a learned potential, harmonic, at constant volume, without any electrons' part, on a structure that the potential relaxed and DFT didn't gives BaRh2Zn3 (P6/mmm) a harmonic heat capacity at 298 K by a learned potential of 144.0 J/(mol K).
a learned potential, harmonic, at constant volume, without any electrons' part, on a structure that the potential relaxed and DFT didn't gives BaSr23Zr4O32 (Cmmm) a harmonic heat capacity at 298 K by a learned potential of 1284 J/(mol K).
PET-MAD, harmonic, at constant volume, on a structure that the potential relaxed and DFT didn't predicts that BaYZrPdAu (I4/mmm) has a harmonic heat capacity at 298 K by a learned potential of 122.5 J/(mol K).
PET-MAD, harmonic, at constant volume, on a structure that the potential relaxed and DFT didn't predicts that Bi2PtO6 (P321) has a harmonic heat capacity at 298 K by a learned potential of 180.9 J/(mol K).
a learned potential, harmonic, at constant volume, without any electrons' part, on a structure that the potential relaxed and DFT didn't gives Sr7Mg5Cd12As16 (C2/m) (element: Mg) a harmonic heat capacity at 298 K by a learned potential of 956 J/(mol K).
PET-MAD, harmonic, at constant volume, on a structure that the potential relaxed and DFT didn't gives MgPNS2 (I41cd) a harmonic heat capacity at 298 K by a learned potential of 95.0 J/(mol K).
PET-MAD, harmonic, at constant volume, on a structure that the potential relaxed and DFT didn't gives NiZnAsBr (R-3m) a harmonic heat capacity at 298 K by a learned potential of 94.4 J/(mol K).
PET-MAD, harmonic, at constant volume, on a structure that the potential relaxed and DFT didn't predicts that TaCoSi2 (Cmce) has a harmonic heat capacity at 298 K by a learned potential of 87.2 J/(mol K).
a learned potential, harmonic, at constant volume, without any electrons' part, on a structure that the potential relaxed and DFT didn't gives ScInO3 (P63cm) a harmonic heat capacity at 298 K by a learned potential of 96.0 J/(mol K).
PET-MAD, harmonic, at constant volume, on a structure that the potential relaxed and DFT didn't gives Ca4HfAs4 (P-43n) a harmonic heat capacity at 298 K by a learned potential of 214.2 J/(mol K).
PET-MAD, harmonic, at constant volume, on a structure that the potential relaxed and DFT didn't gives Y3CuAs2O2 (Pnma) a harmonic heat capacity at 298 K by a learned potential of 177.6 J/(mol K).
a learned potential, harmonic, at constant volume, on a structure that the potential relaxed and DFT didn't predicts that molybdenum difluoride dioxide (MoO2F2) (R3c) has a harmonic heat capacity at 298 K by a learned potential of 92.5 J/(mol K).